Compound	Symmetry	System	Theory	Remark	Result
Sc3Sb2S	P-3m1	-	r2SCAN	-	modulus of elasticity in shear 48.3 GPa; E-modulus 120 GPa; Poisson's ratio σ 0.24; calculated density 5.01 g cm⁻³; hydrostatic bulk modulus 77.9 GPa; universal elastic anisotropy (A$_U$) 0.64
Cu$_4$Au$_4$Zn$_3$	#71	-	r2SCAN	-	N_3d(E$_F$) of Cu in states/(eV·Cu atom) 0.090; N_5d(E$_F$) of Au in states/(eV·Au atom) 0.068; N_3d(E$_F$) of Zn in states/(eV·Zn atom) 0.007
Ba2Ag2HfSe5	C2/m	-	r2SCAN+rVV10	-	constant-volume specific heat (Cv, 298 K) 0.228 J/(g K)
ordered Rb$_{0.5}$K$_{0.5}$CdP	#164	-	PET-OMAD-S (machine-learned potential)	without LO-TO splitting	highest Γ-point phonon frequency 270 1/cm
Mg2Ir5SiB2	P4/mbm	-	r2SCAN	-	mean Bader charge on magnesium atoms 1.66 e; mean Bader charge on iridium atoms -0.93 e; mean Bader charge on silicon atoms 1.09 e; mean Bader charge on boron atoms 0.11 e
ordered Ga$_2$Te$_{1.5}$Se$_{1.5}$	#1	pressurized to 8 GPa	PBEsol	-	lowest zone-centre optic mode frequency (negative when imaginary) 41.69 1/cm
Ta2VB4	Immm	-	r2SCAN	metallic, and in good metals electrons carry most of the heat	electronic thermal conductivity from the Wiedemann–Franz law at 300 K 55 W/m-K; bulk modulus divided by modulus of rigidity 1.33; longitudinal sound velocity 7.31 km s⁻¹; shear-wave speed c$_s$ 4.48 km s⁻¹; mean acoustic wave velocity 4.94 km s⁻¹; Θ$_D$ 687 K; minimum lattice thermal conductivity 2.0 W/m-K
C$_{13}$H$_{15}$NO$_5$S	#2	-	HSE06	-	calculated energy band gap 3.50 eV
Mg$_2$TiZn$_6$	#191	-	BEEF-vdW	-	average volume per atom 16.6 Å³/atom
Ti$_5$Ga	#189	-	r2SCAN	-	imaginary part of the dielectric constant due to interband transitions at 3 eV 15; imaginary part of the dielectric constant due to interband transitions at 5 eV 6.1
Na$_2$PaPo$_3$	#12	-	r2SCAN+rVV10	-	E$_{hull}$ 0.0 meV per atom; E$_{coh}$ per atom 3.63 eV per atom; calculated density 7.25 g cm⁻³; SOC-corrected formation energy -0.810 eV per atom
ordered Hf$_{0.5}$Ti$_{0.5}$Ir	#123	-	r2SCAN	-	nearest-neighbour Hf–Ir distance 2.78 Å; nearest-neighbour Ti–Ir distance 2.78 Å